r2SCAN+rVV10 predicts that Y8PtGe3Te4 (R-3m, #166) has an average Y Bader charge of 1.74 e, an average Pt Bader charge of -2.06 e, an average Ge Bader charge of -2.09 e and an average Te Bader charge of -1.40 e.
DFT-r2SCAN predicts that Ca3GaGe2 (Pnma, #62) has an average Ca Bader charge of 1.35 e, an average Ga Bader charge of -0.65 e and an average Ge Bader charge of -1.70 e.
DFT-r2SCAN predicts that Li7CuSi2 (Pnma) has an average Li Bader charge of 0.84 e, an average Cu Bader charge of -1.07 e and an average Si Bader charge of -2.42 e.
DFT-r2SCAN gives Ag7Sb (Fm-3m, #225) an average Ag Bader charge of -0.01 e and an average Sb Bader charge of 0.09 e.
DFT-r2SCAN predicts that Ba2NiRh2 (Immm, #71) has an average Ba Bader charge of 1.08 e, an average Ni Bader charge of -0.37 e and an average Rh Bader charge of -0.90 e.
r2SCAN+rVV10 predicts that CsI5 (Cmcm) has an average Cs Bader charge of 0.83 e and an average I Bader charge of -0.17 e.
DFT-r2SCAN predicts that ordered BaMgSn0.5Si0.5 (P4mm, #99) has an average Ba Bader charge of 1.16 e, an average Mg Bader charge of 1.45 e, an average Sn Bader charge of -2.57 e and an average Si Bader charge of -2.64 e.
DFT-r2SCAN gives BaLaCu10 (Pmmm) an average Ba Bader charge of 1.16 e, an average La Bader charge of 1.49 e and an average Cu Bader charge of -0.26 e.